Computed values

| Compound | Space group | Method | Result |
|---|---|---|---|
| Cu1 Sc3 Te2 Zr3 | P-62m | r2SCAN | N_3d(EF) of Sc in states/(eV·Sc atom) 0.95; N_4d(EF) of Zr in states/(eV·Zr atom) 1.34; N_3d(EF) of Cu in states/(eV·Cu atom) 0.39; N_5s(EF) of Te in states/(eV·Te atom) 0.008; N_5p(EF) of Te in states/(eV·Te atom) 0.083 |
| SrLaPt4 | F-43m | r2SCAN | N_4d(EF) of Sr in states/(eV·Sr atom) 0.31; N_5d(EF) of La in states/(eV·La atom) 0.66; N_4f(EF) of La in states/(eV·La atom) 0.084; N_5d(EF) of Pt in states/(eV·Pt atom) 0.54 |
| Ce2 Pd1 Pt2 Sn3 Yb1 | Amm2 | r2SCAN | N_5d(EF) of Ce in states/(eV·Ce atom) 0.34; N_4f(EF) of Ce in states/(eV·Ce atom) 1.93; N_5d(EF) of Yb in states/(eV·Yb atom) 0.21; N_4f(EF) of Yb in states/(eV·Yb atom) 3.45; N_4d(EF) of Pd in states/(eV·Pd atom) 0.11; N_5d(EF) of Pt in states/(eV·Pt atom) 0.12 |
| Fe1 Ir1 O6 Pd1 | P-31c | r2SCAN+U | N_3d(EF) of Fe in states/(eV·Fe atom) 0.064; N_4d(EF) of Pd in states/(eV·Pd atom) 0.30; N_5d(EF) of Ir in states/(eV·Ir atom) 0.63; N_2p(EF) of O in states/(eV·O atom) 0.21 |
| Sn11 Y5 | Immm | r2SCAN | N_4d(EF) of Y in states/(eV·Y atom) 0.51; N_5s(EF) of Sn in states/(eV·Sn atom) 0.051; N_5p(EF) of Sn in states/(eV·Sn atom) 0.29 |
| Sc3RhAg2 | Cmmm | r2SCAN | N_3d(EF) of Sc in states/(eV·Sc atom) 0.75; N_4d(EF) of Rh in states/(eV·Rh atom) 0.31; N_4d(EF) of Ag in states/(eV·Ag atom) 0.075 |
| Al1 Pt6 V1 | P4/mmm | r2SCAN | N_3d(EF) of V in states/(eV·V atom) 0.70; N_5d(EF) of Pt in states/(eV·Pt atom) 0.64; N_3p(EF) of Al in states/(eV·Al atom) 0.094 |
| Fe1 Ge2 Zr6 | P-62m | r2SCAN | N_4d(EF) of Zr in states/(eV·Zr atom) 0.94; N_3d(EF) of Fe in states/(eV·Fe atom) 0.73; N_4s(EF) of Ge in states/(eV·Ge atom) 0.011; N_4p(EF) of Ge in states/(eV·Ge atom) 0.14 |
| La1 Ni4 Si1 | Cmmm | r2SCAN | N_5d(EF) of La in states/(eV·La atom) 0.51; N_4f(EF) of La in states/(eV·La atom) 0.056; N_3d(EF) of Ni in states/(eV·Ni atom) 0.56; N_3p(EF) of Si in states/(eV·Si atom) 0.40 |
| Cr1 Mn1 V1 | I4mm | r2SCAN | N_3d(EF) of V in states/(eV·V atom) 0.25; N_3d(EF) of Cr in states/(eV·Cr atom) 0.13; N_3d(EF) of Mn in states/(eV·Mn atom) 0.12 |
| Cu6 Ga1 Zn2 | C2/m | r2SCAN | N_3d(EF) of Cu in states/(eV·Cu atom) 0.087; N_3d(EF) of Zn in states/(eV·Zn atom) 0.009; N_4s(EF) of Ga in states/(eV·Ga atom) 0.076; N_4p(EF) of Ga in states/(eV·Ga atom) 0.47 |
| Ag8 Al4 Ba1 | I4/mmm | r2SCAN | N_5d(EF) of Ba in states/(eV·Ba atom) 0.71; N_4d(EF) of Ag in states/(eV·Ag atom) 0.050; N_3p(EF) of Al in states/(eV·Al atom) 0.39 |